Computed values

crystal; space group; theory; net moment [μB/formula unit]
Ba10Te8I9Cl3; P4; r2SCAN+rVV10; 0.00